compound, symmetry, theory, result
NbZrTi2O8, I-4m2, DFT-PBE, cell volume 293.2 Å³; number of formula units Z 2
Mg3Zr, Cmmm, BLYP, cell volume 184.0 Å³; number of formula units Z 2; volume per atom 23.01 Å³
Li2ClI, I-42d, DFT (r2SCAN), cell volume 418.6 Å³; number of formula units Z 4
Nb5Mo, P4/mmm, r2SCAN+SOC, cell volume (Z = 1) 105.3 Å³
MgAlIn2, F222, r2SCAN+rVV10+SOC, cell volume (16 atoms) 345.9 Å³; volume per atom 21.62 Å³
InSc2Al4N7, R3m, DFT (r2SCAN), "cell volume (hexagonal axes, 42 atoms) 515.4 Å³"
SiSn, P-3m1, PW91, cell volume 112.2 Å³; number of atoms in the cell 4
PdIn, Pm-3m, DFT (LDA), cell volume 33.17 Å³; number of atoms in the cell 2
Li4CuNBr2, Immm, hybrid DFT (HSE06), cell volume 276.0 Å³; number of formula units Z 2; volume per atom 17.25 Å³
CsK2Na2, I4/mmm, DFT (r2SCAN), cell volume 711.0 Å³; number of formula units Z 2
Sr3Ti2O6, I4/mmm, r2SCAN+rVV10, cell volume 303.8 Å³; number of formula units Z 2; volume per atom 13.81 Å³
Sr2Cu(OH)6, P21/c, r2SCAN+rVV10, cell volume (Z = 2) 278.7 Å³; volume per atom 9.290 Å³
Sc4CoNi3, P4/mmm, DFT-PBEsol, cell volume (8 atoms) 120.5 Å³; volume per atom 15.06 Å³
pyrochlore Bi2Sn2O7, -, DFT (r2SCAN), cell volume 1204 Å³; number of atoms in the cell 88
Li2PdGa, F-43m, DFT (r2SCAN), cell volume (Z = 4) 221.0 Å³; volume per atom 13.81 Å³
Zn2SnSiO6, R3, SevenNet-l3i5 (machine-learned potential), cell volume (hexagonal axes) 306.1 Å³; number of formula units Z 3; volume per atom 10.20 Å³
SrLaVO4, I4mm, DFT-PBEsol, cell volume 182.4 Å³; number of formula units Z 2
LaSc5SiSe3S2, Cm, DFT-PBEsol, cell volume 485.9 Å³; number of atoms in the cell 24
Hf4PdHg, P4/mmm, DFT (r2SCAN), cell volume (Z = 1) 122.4 Å³
In3GaSb2As2, P3m1, PET-MAD-S 1.6 (machine-learned potential), cell volume 241.8 Å³; number of formula units Z 1
Sc2BiAlO6, R3, RPBE, "cell volume (hexagonal axes, Z = 3) 365.7 Å³"
Mg4PdCu, I422, hybrid DFT (HSE06), cell volume (Z = 2) 223.4 Å³
BaCo3O6, Cmcm, DFT (r2SCAN), cell volume (Z = 4) 504.0 Å³
Ga2Al3Sb4P, Cm, MACE-MPA-0 (machine-learned potential), cell volume 555.7 Å³; number of formula units Z 2